Simulation summary

At the r²SCAN with spin–orbit coupling level, electron carriers in trigonal strontium metavanadate (space group P3̄1m) shows an absolute Seebeck coefficient S(T = 600 K) at doping level N = 1e+18 cm⁻³ of -763 μV K⁻¹, an absolute Seebeck coefficient S(T = 600 K) at doping level N = 1e+19 cm⁻³ of -564 μV K⁻¹, an absolute Seebeck coefficient S(T = 600 K) at doping level N = 1e+20 cm⁻³ of -366 μV K⁻¹ and an absolute Seebeck coefficient S(T = 600 K) at doping level N = 1e+21 cm⁻³ of -169 μV K⁻¹. According to r²SCAN with spin–orbit coupling, electrons in rock-salt ScP (space group Fm-3m) (remark: The undoped crystal's own electrons and holes change the coefficient by 10 μV/K or more up to 10²¹ per cm³ at 300 K, up to 10²¹ at 600 K and up to 10²¹ at 900 K, and the second set's often at heavier doping and lower temperature too. Those values hang on the overlap, and on giving electrons and holes the same relaxation time. r2SCAN can close a real gap. HSE06 gives these bands no gap) has an absolute Seebeck coefficient S(T = 600 K) at doping level N = 1e+18 cm⁻³ of -8 μV K⁻¹, an absolute Seebeck coefficient S(T = 600 K) at doping level N = 1e+19 cm⁻³ of -8 μV K⁻¹, an absolute Seebeck coefficient S(T = 600 K) at doping level N = 1e+20 cm⁻³ of -9 μV K⁻¹ and an absolute Seebeck coefficient S(T = 600 K) at doping level N = 1e+21 cm⁻³ of -13 μV K⁻¹. At the r²SCAN with spin–orbit coupling level, holes in h-magnesium oxide (space group P6₃/mmc) shows an absolute Seebeck coefficient S(T = 600 K) at doping level N = 1e+18 cm⁻³ of 625 μV K⁻¹, an absolute Seebeck coefficient S(T = 600 K) at doping level N = 1e+19 cm⁻³ of 428 μV K⁻¹, an absolute Seebeck coefficient S(T = 600 K) at doping level N = 1e+20 cm⁻³ of 239 μV K⁻¹ and an absolute Seebeck coefficient S(T = 600 K) at doping level N = 1e+21 cm⁻³ of 115 μV K⁻¹. According to r²SCAN with spin–orbit coupling, holes in tetragonal Cu₂InGaTe₄ (space group I4̄) (remark: The undoped crystal's own electrons and holes change the coefficient by 10 μV/K or more up to 10¹⁸ per cm³ at 600 K and up to 10¹⁹ at 900 K, and the second set's often at heavier doping and lower temperature too. Those values, of which some even have their sign reversed, hang on the gap, and on giving electrons and holes the same relaxation time. r2SCAN usually makes a gap too narrow. HSE06 gives these bands a gap of 1.00 eV) has an absolute Seebeck coefficient S(T = 600 K) at doping level N = 1e+18 cm⁻³ of 496 μV K⁻¹, an absolute Seebeck coefficient S(T = 600 K) at doping level N = 1e+19 cm⁻³ of 345 μV K⁻¹, an absolute Seebeck coefficient S(T = 600 K) at doping level N = 1e+20 cm⁻³ of 168 μV K⁻¹ and an absolute Seebeck coefficient S(T = 600 K) at doping level N = 1e+21 cm⁻³ of 67 μV K⁻¹. According to r²SCAN with spin–orbit coupling, holes in monoclinic tin(II) phosphite (space group Cc) has an absolute Seebeck coefficient S(T = 600 K) at doping level N = 1e+18 cm⁻³ of 662 μV K⁻¹, an absolute Seebeck coefficient S(T = 600 K) at doping level N = 1e+19 cm⁻³ of 464 μV K⁻¹, an absolute Seebeck coefficient S(T = 600 K) at doping level N = 1e+20 cm⁻³ of 269 μV K⁻¹ and an absolute Seebeck coefficient S(T = 600 K) at doping level N = 1e+21 cm⁻³ of 99 μV K⁻¹. At the HSE06 with spin–orbit coupling level, holes in rhombohedral sodium lutetium sulfide (space group R3̄m) shows an absolute Seebeck coefficient S(T = 600 K) at doping level N = 1e+18 cm⁻³ of 629 μV K⁻¹, an absolute Seebeck coefficient S(T = 600 K) at doping level N = 1e+19 cm⁻³ of 432 μV K⁻¹, an absolute Seebeck coefficient S(T = 600 K) at doping level N = 1e+20 cm⁻³ of 250 μV K⁻¹ and an absolute Seebeck coefficient S(T = 600 K) at doping level N = 1e+21 cm⁻³ of 119 μV K⁻¹. At the r²SCAN with spin–orbit coupling level, electron carriers in orthorhombic lead cyanamide (space group Pnma) shows an absolute Seebeck coefficient S(T = 600 K) at doping level N = 1e+18 cm⁻³ of -584 μV K⁻¹, an absolute Seebeck coefficient S(T = 600 K) at doping level N = 1e+19 cm⁻³ of -386 μV K⁻¹, an absolute Seebeck coefficient S(T = 600 K) at doping level N = 1e+20 cm⁻³ of -197 μV K⁻¹ and an absolute Seebeck coefficient S(T = 600 K) at doping level N = 1e+21 cm⁻³ of -55 μV K⁻¹. At the r²SCAN with spin–orbit coupling level, electrons in ZrTi2Ni2Pd2As4 (space group Pm) (remark: The undoped crystal's own electrons and holes change the coefficient by 10 μV/K or more up to 10²¹ per cm³ at 300 K, up to 10²¹ at 600 K and up to 10²¹ at 900 K, and the second set's often at heavier doping and lower temperature too. Those values, of which some even have their sign reversed, hang on the overlap, and on giving electrons and holes the same relaxation time. r2SCAN can close a real gap. HSE06 gives these bands no gap) shows an absolute Seebeck coefficient S(T = 600 K) at doping level N = 1e+18 cm⁻³ of 1 μV K⁻¹, an absolute Seebeck coefficient S(T = 600 K) at doping level N = 1e+19 cm⁻³ of 0 μV K⁻¹, an absolute Seebeck coefficient S(T = 600 K) at doping level N = 1e+20 cm⁻³ of -7 μV K⁻¹ and an absolute Seebeck coefficient S(T = 600 K) at doping level N = 1e+21 cm⁻³ of -56 μV K⁻¹. At the r²SCAN with spin–orbit coupling level, holes in tetragonal In₂MoO₆ (space group P4₂/mnm) (remark: The undoped crystal's own electrons and holes change the coefficient by 10 μV/K or more up to 10¹⁸ per cm³ at 900 K, and the second set's often at heavier doping and lower temperature too. Those values hang on the gap, and on giving electrons and holes the same relaxation time. r2SCAN usually makes a gap too narrow. HSE06 gives these bands a gap of 2.32 eV) shows an absolute Seebeck coefficient S(T = 600 K) at doping level N = 1e+18 cm⁻³ of 682 μV K⁻¹, an absolute Seebeck coefficient S(T = 600 K) at doping level N = 1e+19 cm⁻³ of 484 μV K⁻¹, an absolute Seebeck coefficient S(T = 600 K) at doping level N = 1e+20 cm⁻³ of 290 μV K⁻¹ and an absolute Seebeck coefficient S(T = 600 K) at doping level N = 1e+21 cm⁻³ of 128 μV K⁻¹. At the HSE06 with spin–orbit coupling level, electrons in CaRh2O4 (space group Fd-3m) shows an absolute Seebeck coefficient S(T = 600 K) at doping level N = 1e+18 cm⁻³ of -723 μV K⁻¹, an absolute Seebeck coefficient S(T = 600 K) at doping level N = 1e+19 cm⁻³ of -525 μV K⁻¹, an absolute Seebeck coefficient S(T = 600 K) at doping level N = 1e+20 cm⁻³ of -328 μV K⁻¹ and an absolute Seebeck coefficient S(T = 600 K) at doping level N = 1e+21 cm⁻³ of -147 μV K⁻¹. According to r²SCAN with spin–orbit coupling, holes in monoclinic B₂S₂O₉ (space group C2) has an absolute Seebeck coefficient S(T = 600 K) at doping level N = 1e+18 cm⁻³ of 806 μV K⁻¹, an absolute Seebeck coefficient S(T = 600 K) at doping level N = 1e+19 cm⁻³ of 607 μV K⁻¹, an absolute Seebeck coefficient S(T = 600 K) at doping level N = 1e+20 cm⁻³ of 409 μV K⁻¹ and an absolute Seebeck coefficient S(T = 600 K) at doping level N = 1e+21 cm⁻³ of 216 μV K⁻¹. According to HSE06 with spin–orbit coupling, holes in CaTiO3 (space group Cmcm) has an absolute Seebeck coefficient S(T = 600 K) at doping level N = 1e+18 cm⁻³ of 717 μV K⁻¹, an absolute Seebeck coefficient S(T = 600 K) at doping level N = 1e+19 cm⁻³ of 519 μV K⁻¹, an absolute Seebeck coefficient S(T = 600 K) at doping level N = 1e+20 cm⁻³ of 323 μV K⁻¹ and an absolute Seebeck coefficient S(T = 600 K) at doping level N = 1e+21 cm⁻³ of 143 μV K⁻¹. According to r²SCAN with spin–orbit coupling, holes in ScV3O9 (space group C2/c) (remark: The holes are so heavy that they may hop rather than move in bands, which the calculation assumes) has an absolute Seebeck coefficient S(T = 600 K) at doping level N = 1e+18 cm⁻³ of 810 μV K⁻¹, an absolute Seebeck coefficient S(T = 600 K) at doping level N = 1e+19 cm⁻³ of 612 μV K⁻¹, an absolute Seebeck coefficient S(T = 600 K) at doping level N = 1e+20 cm⁻³ of 414 μV K⁻¹ and an absolute Seebeck coefficient S(T = 600 K) at doping level N = 1e+21 cm⁻³ of 215 μV K⁻¹. According to HSE06 with spin–orbit coupling, electron carriers in α-tantalum hemicarbide (space group P3̄m1) has an absolute Seebeck coefficient S(T = 600 K) at doping level N = 1e+18 cm⁻³ of -60 μV K⁻¹, an absolute Seebeck coefficient S(T = 600 K) at doping level N = 1e+19 cm⁻³ of -60 μV K⁻¹, an absolute Seebeck coefficient S(T = 600 K) at doping level N = 1e+20 cm⁻³ of -59 μV K⁻¹ and an absolute Seebeck coefficient S(T = 600 K) at doping level N = 1e+21 cm⁻³ of -52 μV K⁻¹. At the HSE06 with spin–orbit coupling level, electron carriers in tetragonal ordered ZnTe₀.₂Se₀.₈ (space group I4̄m2) shows an absolute Seebeck coefficient S(T = 600 K) at doping level N = 1e+18 cm⁻³ of -327 μV K⁻¹, an absolute Seebeck coefficient S(T = 600 K) at doping level N = 1e+19 cm⁻³ of -148 μV K⁻¹ and an absolute Seebeck coefficient S(T = 600 K) at doping level N = 1e+20 cm⁻³ of -46 μV K⁻¹. At the r²SCAN with spin–orbit coupling level, electron carriers in hexagonal BaTl₂ (space group P6₃/mmc) (remark: The undoped crystal's own electrons and holes change the coefficient by 10 μV/K or more up to 10²⁰ per cm³ at 300 K, up to 10²¹ at 600 K and up to 10²¹ at 900 K, and the second set's often at heavier doping and lower temperature too. Those values hang on the overlap, and on giving electrons and holes the same relaxation time. r2SCAN can close a real gap. HSE06 gives these bands no gap) shows an absolute Seebeck coefficient S(T = 600 K) at doping level N = 1e+18 cm⁻³ of -27 μV K⁻¹, an absolute Seebeck coefficient S(T = 600 K) at doping level N = 1e+19 cm⁻³ of -29 μV K⁻¹, an absolute Seebeck coefficient S(T = 600 K) at doping level N = 1e+20 cm⁻³ of -44 μV K⁻¹ and an absolute Seebeck coefficient S(T = 600 K) at doping level N = 1e+21 cm⁻³ of -75 μV K⁻¹. At the r²SCAN with spin–orbit coupling level, electron carriers in tetragonal ErNiBC (space group P4/nmm) (remark: The undoped crystal's own electrons and holes change the coefficient by 10 μV/K or more up to 10²¹ per cm³ at 300 K, up to 10²¹ at 600 K and up to 10²¹ at 900 K, and the second set's often at heavier doping and lower temperature too. Those values, of which some even have their sign reversed, hang on the overlap, and on giving electrons and holes the same relaxation time. r2SCAN can close a real gap) shows an absolute Seebeck coefficient S(T = 600 K) at doping level N = 1e+18 cm⁻³ of -4 μV K⁻¹, an absolute Seebeck coefficient S(T = 600 K) at doping level N = 1e+19 cm⁻³ of -4 μV K⁻¹, an absolute Seebeck coefficient S(T = 600 K) at doping level N = 1e+20 cm⁻³ of -3 μV K⁻¹ and an absolute Seebeck coefficient S(T = 600 K) at doping level N = 1e+21 cm⁻³ of -1 μV K⁻¹. At the HSE06 with spin–orbit coupling level, holes in ScGaAl2O6 (space group C2/c) shows an absolute Seebeck coefficient S(T = 600 K) at doping level N = 1e+18 cm⁻³ of 763 μV K⁻¹, an absolute Seebeck coefficient S(T = 600 K) at doping level N = 1e+19 cm⁻³ of 564 μV K⁻¹, an absolute Seebeck coefficient S(T = 600 K) at doping level N = 1e+20 cm⁻³ of 367 μV K⁻¹ and an absolute Seebeck coefficient S(T = 600 K) at doping level N = 1e+21 cm⁻³ of 178 μV K⁻¹. According to r²SCAN with spin–orbit coupling, electron carriers in tetragonal CaCuSF (space group P4/nmm) has an absolute Seebeck coefficient S(T = 600 K) at doping level N = 1e+18 cm⁻³ of -466 μV K⁻¹, an absolute Seebeck coefficient S(T = 600 K) at doping level N = 1e+19 cm⁻³ of -271 μV K⁻¹ and an absolute Seebeck coefficient S(T = 600 K) at doping level N = 1e+20 cm⁻³ of -107 μV K⁻¹. At the hybrid DFT (HSE06) level, electrons in Tm2O2S (space group P-3m1) shows an absolute Seebeck coefficient S(T = 600 K) at doping level N = 1e+18 cm⁻³ of -612 μV K⁻¹, an absolute Seebeck coefficient S(T = 600 K) at doping level N = 1e+19 cm⁻³ of -414 μV K⁻¹, an absolute Seebeck coefficient S(T = 600 K) at doping level N = 1e+20 cm⁻³ of -223 μV K⁻¹ and an absolute Seebeck coefficient S(T = 600 K) at doping level N = 1e+21 cm⁻³ of -78 μV K⁻¹. According to r²SCAN with spin–orbit coupling, electron carriers in benitoite-type BaTiSi₃O₉ (remark: The electrons are so heavy that they may hop rather than move in bands, which the calculation assumes) has an absolute Seebeck coefficient S(T = 600 K) at doping level N = 1e+18 cm⁻³ of -858 μV K⁻¹, an absolute Seebeck coefficient S(T = 600 K) at doping level N = 1e+19 cm⁻³ of -660 μV K⁻¹, an absolute Seebeck coefficient S(T = 600 K) at doping level N = 1e+20 cm⁻³ of -461 μV K⁻¹ and an absolute Seebeck coefficient S(T = 600 K) at doping level N = 1e+21 cm⁻³ of -261 μV K⁻¹. According to r²SCAN with spin–orbit coupling, electron carriers in monoclinic Ba₂Sb₂O₂Se₃ (space group C2/m) (remark: The undoped crystal's own electrons and holes change the coefficient by 10 μV/K or more up to 10¹⁸ per cm³ at 900 K, and the second set's often at heavier doping and lower temperature too. Those values hang on the gap, and on giving electrons and holes the same relaxation time. r2SCAN usually makes a gap too narrow. HSE06 gives these bands a gap of 1.39 eV) has an absolute Seebeck coefficient S(T = 600 K) at doping level N = 1e+18 cm⁻³ of -620 μV K⁻¹, an absolute Seebeck coefficient S(T = 600 K) at doping level N = 1e+19 cm⁻³ of -422 μV K⁻¹, an absolute Seebeck coefficient S(T = 600 K) at doping level N = 1e+20 cm⁻³ of -222 μV K⁻¹ and an absolute Seebeck coefficient S(T = 600 K) at doping level N = 1e+21 cm⁻³ of -29 μV K⁻¹. According to HSE06 with spin–orbit coupling, holes in Sr2P2S6 (space group P21/c) has an absolute Seebeck coefficient S(T = 600 K) at doping level N = 1e+18 cm⁻³ of 735 μV K⁻¹, an absolute Seebeck coefficient S(T = 600 K) at doping level N = 1e+19 cm⁻³ of 536 μV K⁻¹, an absolute Seebeck coefficient S(T = 600 K) at doping level N = 1e+20 cm⁻³ of 339 μV K⁻¹ and an absolute Seebeck coefficient S(T = 600 K) at doping level N = 1e+21 cm⁻³ of 145 μV K⁻¹. At the r²SCAN with spin–orbit coupling level, electrons in Na3InCl6 (space group P-31c) shows an absolute Seebeck coefficient S(T = 600 K) at doping level N = 1e+18 cm⁻³ of -551 μV K⁻¹, an absolute Seebeck coefficient S(T = 600 K) at doping level N = 1e+19 cm⁻³ of -354 μV K⁻¹ and an absolute Seebeck coefficient S(T = 600 K) at doping level N = 1e+20 cm⁻³ of -166 μV K⁻¹. At the r²SCAN with spin–orbit coupling level, holes in orthorhombic Rb₂MgH₄ (space group Pnma) shows an absolute Seebeck coefficient S(T = 600 K) at doping level N = 1e+18 cm⁻³ of 734 μV K⁻¹, an absolute Seebeck coefficient S(T = 600 K) at doping level N = 1e+19 cm⁻³ of 536 μV K⁻¹, an absolute Seebeck coefficient S(T = 600 K) at doping level N = 1e+20 cm⁻³ of 338 μV K⁻¹ and an absolute Seebeck coefficient S(T = 600 K) at doping level N = 1e+21 cm⁻³ of 145 μV K⁻¹. According to r²SCAN with spin–orbit coupling, electron carriers in tetragonal SrSnTe₂ (space group P4/mmm) (remark: The undoped crystal's own electrons and holes change the coefficient by 10 μV/K or more up to 10¹⁸ per cm³ at 600 K and up to 10¹⁹ at 900 K, and the second set's often at heavier doping and lower temperature too. Those values hang on the gap, and on giving electrons and holes the same relaxation time. r2SCAN usually makes a gap too narrow. HSE06 gives these bands a gap of 0.50 eV) has an absolute Seebeck coefficient S(T = 600 K) at doping level N = 1e+18 cm⁻³ of -348 μV K⁻¹, an absolute Seebeck coefficient S(T = 600 K) at doping level N = 1e+19 cm⁻³ of -245 μV K⁻¹, an absolute Seebeck coefficient S(T = 600 K) at doping level N = 1e+20 cm⁻³ of -147 μV K⁻¹ and an absolute Seebeck coefficient S(T = 600 K) at doping level N = 1e+21 cm⁻³ of -89 μV K⁻¹. At the HSE06 with spin–orbit coupling level, holes in orthorhombic beryllium silicon nitride (space group Pna2₁) shows an absolute Seebeck coefficient S(T = 600 K) at doping level N = 1e+18 cm⁻³ of 741 μV K⁻¹, an absolute Seebeck coefficient S(T = 600 K) at doping level N = 1e+19 cm⁻³ of 543 μV K⁻¹, an absolute Seebeck coefficient S(T = 600 K) at doping level N = 1e+20 cm⁻³ of 348 μV K⁻¹ and an absolute Seebeck coefficient S(T = 600 K) at doping level N = 1e+21 cm⁻³ of 169 μV K⁻¹. According to HSE06 with spin–orbit coupling, electrons in In4SnS8 (space group R3m) has an absolute Seebeck coefficient S(T = 600 K) at doping level N = 1e+18 cm⁻³ of -350 μV K⁻¹, an absolute Seebeck coefficient S(T = 600 K) at doping level N = 1e+19 cm⁻³ of -168 μV K⁻¹ and an absolute Seebeck coefficient S(T = 600 K) at doping level N = 1e+20 cm⁻³ of -53 μV K⁻¹. At the r²SCAN with spin–orbit coupling level, electrons in CdBe4Te5 (space group I-4m2) shows an absolute Seebeck coefficient S(T = 600 K) at doping level N = 1e+18 cm⁻³ of -606 μV K⁻¹, an absolute Seebeck coefficient S(T = 600 K) at doping level N = 1e+19 cm⁻³ of -410 μV K⁻¹, an absolute Seebeck coefficient S(T = 600 K) at doping level N = 1e+20 cm⁻³ of -233 μV K⁻¹ and an absolute Seebeck coefficient S(T = 600 K) at doping level N = 1e+21 cm⁻³ of -86 μV K⁻¹. According to r²SCAN with spin–orbit coupling, electrons in CaTiF6 (space group Fm-3m) (remark: The electrons are so heavy that they may hop rather than move in bands, which the calculation assumes) has an absolute Seebeck coefficient S(T = 600 K) at doping level N = 1e+18 cm⁻³ of -872 μV K⁻¹, an absolute Seebeck coefficient S(T = 600 K) at doping level N = 1e+19 cm⁻³ of -674 μV K⁻¹, an absolute Seebeck coefficient S(T = 600 K) at doping level N = 1e+20 cm⁻³ of -475 μV K⁻¹ and an absolute Seebeck coefficient S(T = 600 K) at doping level N = 1e+21 cm⁻³ of -276 μV K⁻¹. At the HSE06 with spin–orbit coupling level, holes in monoclinic RbBe₂P₃O₁₀ (space group C2/c) (remark: The holes are so heavy that they may hop rather than move in bands, which the calculation assumes) shows an absolute Seebeck coefficient S(T = 600 K) at doping level N = 1e+18 cm⁻³ of 799 μV K⁻¹, an absolute Seebeck coefficient S(T = 600 K) at doping level N = 1e+19 cm⁻³ of 600 μV K⁻¹, an absolute Seebeck coefficient S(T = 600 K) at doping level N = 1e+20 cm⁻³ of 402 μV K⁻¹ and an absolute Seebeck coefficient S(T = 600 K) at doping level N = 1e+21 cm⁻³ of 196 μV K⁻¹. According to r²SCAN with spin–orbit coupling, holes in 4M-yttrium fluoroselenide has an absolute Seebeck coefficient S(T = 600 K) at doping level N = 1e+18 cm⁻³ of 554 μV K⁻¹, an absolute Seebeck coefficient S(T = 600 K) at doping level N = 1e+19 cm⁻³ of 357 μV K⁻¹, an absolute Seebeck coefficient S(T = 600 K) at doping level N = 1e+20 cm⁻³ of 172 μV K⁻¹ and an absolute Seebeck coefficient S(T = 600 K) at doping level N = 1e+21 cm⁻³ of 56 μV K⁻¹.